Computed values

Calculations on monoclinic Bi₃O₄Cl in C2/c with DFT-r2SCAN yield a net magnetic moment of 0.00 μB per formula unit.
With DFT-r2SCAN, we obtain for cubic MnCo₂P in Fm3̄m a total magnetic moment of 6.0 μB per formula unit.
With revPBE, we obtain for thortveitite-type manganese pyrophosphate in C2/m (remark: in its own antiferromagnetic order) a net moment of 0.00 μB per formula unit.
Calculations on tetragonal KFe₂S₂ in I4/mmm with DFT-r2SCAN yield a total spin moment of 0.00 μB per formula unit.
Calculations on rhombohedral sodium bismuth titanate (NaBiTi₂O₆) in R32 with DFT-HSE06 yield a net moment of 0.00 μB per formula unit.
Calculations on orthorhombic BiPtRhIrO₆ in Cccm with DFT-r2SCAN yield a magnetic moment of 0.00 μB per formula unit.
With DFT-PBE, we obtain for Li2Co12P7 in P-6 a total spin moment per formula unit of 0.00 μB.
With r²SCAN+rVV10, we obtain for rhombohedral AcAlF₆ in R3̄ a magnetic moment of 0.00 μB/formula unit.
With HSEsol, we obtain for rhombohedral Rb₂LiAs₇ in R3 a magnetic moment of 0.00 μB per formula unit.
Calculations on MoRhNi2 in P4/mmm with DFT (LDA) yield a total spin moment per formula unit of 0.00 μB.
With DFT-PBEsol, we obtain for Ba4ZnCuF12 in C2/m (remark: another spin order may be lower) a magnetic moment of 1.00 μB/formula unit.
With r²SCAN+rVV10, we obtain for monoclinic Cu₂ReBr₆ in P2₁/c a total magnetic moment of 0.00 μB/formula unit.
Calculations on hexagonal CaIn₂ in P6₃/mmc with DFT-r2SCAN yield a magnetic moment of 0.00 μB per formula unit.
Calculations on hexagonal Li₃Ca₄Mg₅ in P6̄m2 with DFT-r2SCAN yield a net magnetic moment of 0.00 μB per formula unit.
With DFT-r2SCAN, we obtain for hexagonal Nb₂Si in P6₂22 a magnetic moment per formula unit of 0.00 μB.
Calculations on cubic HfCu₄In in F4̄3m with DFT-r2SCAN yield a net magnetic moment of 0.00 μB per formula unit.